Calculated properties

CaPb3F8 (Pm-3m, cubic) by PBEsol => transverse sound velocity vt of the polycrystalline aggregate 1.974 km s⁻¹, θD from elastic constants 261.3 K
MgTi2O2(PO4)2 (P21/c, monoclinic), Ti(i), in the growth regime where the defect forms most readily by r2SCAN with HSE06 band edges (remark: further charges may be stable) => formation energy in the +4 charge state with the Fermi level at the valence band maximum -10.56 eV, formation energy in the +3 charge state with the Fermi level at the valence band maximum -8.66 eV, formation energy in the +2 charge state with the Fermi level at the valence band maximum -6.21 eV